DFT results

According to r2SCAN+U, Ta2MoO6 (space group P-31m) has an isochoric heat capacity C_V at T = 50 K of 24.3 J/(mol K), an isochoric heat capacity C_V at T = 100 K of 64.8 J/(mol K), an isochoric heat capacity C_V at T = 200 K of 132.3 J/(mol K), an isochoric heat capacity C_V at T = 298 K of 170.1 J/(mol K), an isochoric heat capacity C_V at T = 600 K of 207.9 J/(mol K) and an isochoric heat capacity C_V at T = 1000 K of 217.8 J/(mol K).
At the DFT-r2SCAN level, Ti8Mo2Rh (space group C2/m) shows a formation energy relative to the convex hull of 31 meV per atom, a cohesive energy of the solid of 5.12 eV atom⁻¹, a density of states at the Fermi level of 0.98 per eV per atom, a Sommerfeld constant without mass enhancement of 25.4 mJ/(mol K²) and a crystallographic density D_x of 6.33 g/cc.
At the DFT-r2SCAN level, Rh5Pt6Zn (space group Immm) shows a formation energy relative to the convex hull of 24 meV per atom, a cohesive energy of the solid of 5.35 eV atom⁻¹, a density of states at the Fermi level of 1.22 per eV per atom, a Sommerfeld constant without mass enhancement of 34.7 mJ/(mol K²), a crystallographic density D_x of 16.7 g/cc and a formation energy per atom including spin-orbit coupling of -0.120 eV atom⁻¹.
At the DFT-r2SCAN level, MgRhZn (space group Amm2) shows a formation energy relative to the convex hull of 0.0 meV per atom, a cohesive energy of the solid of 3.32 eV atom⁻¹, a density of states at the Fermi level of 0.24 per eV per atom, a Sommerfeld constant without mass enhancement of 1.68 mJ/(mol K²) and a crystallographic density D_x of 7.31 g/cc.
At the DFT-r2SCAN level, CeNi2Sn2 (space group I4/mmm) shows a formation energy relative to the convex hull of 64 meV per atom, a cohesive energy of the solid of 4.44 eV atom⁻¹, a density of states at the Fermi level of 0.79 per eV per atom, a Sommerfeld constant without mass enhancement of 9.30 mJ/(mol K²), a crystallographic density D_x of 8.05 g/cc and a formation energy per atom including spin-orbit coupling of -0.476 eV atom⁻¹. As measured, CeNi2Sn2 (CaBe2Ge2 type, P4/nmm) has a Sommerfeld coefficient of 250 mJ/(mol K²) (heat capacity).
At the PBEsol+DMFT level, VCuAl (space group P4/nmm) shows a γ of 5.229 mJ/(mol K²).
According to PBEsol+DMFT, TiTaIn2 (space group P4/mmm) has a γ of 7.912 mJ/(mol K²).
According to DFT-r2SCAN, CrRh4Pt4 (space group I4/mmm) has a formation energy relative to the convex hull of 4 meV per atom, a cohesive energy of the solid of 5.49 eV atom⁻¹, a density of states at the Fermi level of 1.06 per eV per atom, a Sommerfeld constant without mass enhancement of 22.59 mJ/(mol K²), a crystallographic density D_x of 16.03 g/cc and a formation energy per atom including spin-orbit coupling of -0.152 eV atom⁻¹.
According to DFT-r2SCAN, clathrate-I Si has a vibrational contribution to the entropy at 50 K of 0.8 J/(mol K), a vibrational contribution to the entropy at 100 K of 3.9 J/(mol K), a vibrational contribution to the entropy at 200 K of 12.0 J/(mol K), a vibrational contribution to the entropy at 298 K of 19.2 J/(mol K), a vibrational contribution to the entropy at 600 K of 34.6 J/(mol K) and a vibrational contribution to the entropy at 1000 K of 46.9 J/(mol K). Experimentally, Si (Fd-3m) has a standard entropy of 18.7 J/(mol K) (298.2 K, heat capacity integration).
According to PBEsol+DMFT, ordered Zr0.5Ti0.5As(11-20) surface (space group R3m) (3.7 Å film) has a γ of 6.282 mJ/(mol K²).
According to PBEsol+DMFT, RhCoZnAl (space group F-43m) has a γ of 5.248 mJ/(mol K²).
According to DFT-r2SCAN, Y2RuSi (space group Amm2) has a formation energy relative to the convex hull of 53 meV per atom, a cohesive energy of the solid of 5.46 eV atom⁻¹, a density of states at the Fermi level of 0.54 per eV per atom, a Sommerfeld constant without mass enhancement of 5.08 mJ/(mol K²) and a crystallographic density D_x of 5.81 g/cc.
According to PET-OMAD-S (machine-learned potential), W2IrPt (space group Cmmm) has a lowest zone-center optical phonon frequency (negative if imaginary) of 75.40 cm⁻¹, an average linear CTE at 300 K of 6.150 ppm/°C, a Grüneisen parameter at 300 K of 2.286, an isobaric heat capacity at 300 K of 97.32 J/(mol K) and a third-law entropy at 298.15 K of 146.80 J/(mol K).
At the r2SCAN+U+rVV10 level, Mn2H2I7 (space group P1) shows a formation energy relative to the convex hull of 77 meV per atom, a density of states at the Fermi level of 0.18 per eV per atom, a Sommerfeld constant without mass enhancement of 4.6 mJ/(mol K²), a crystallographic density D_x of 4.68 g/cc and a formation energy per atom including spin-orbit coupling of -0.377 eV atom⁻¹.
At the DFT-r2SCAN level, Mn3CuAl4 (space group P4/mmm) shows a formation energy relative to the convex hull of 1 meV per atom, a cohesive energy of the solid of 3.80 eV atom⁻¹, a density of states at the Fermi level of 0.33 per eV per atom, a Sommerfeld constant without mass enhancement of 6.32 mJ/(mol K²) and a crystallographic density D_x of 5.13 g/cc.
According to PBEsol+DMFT, TaCoNiGa (space group P42/mmc) has a γ of 11.664 mJ/(mol K²).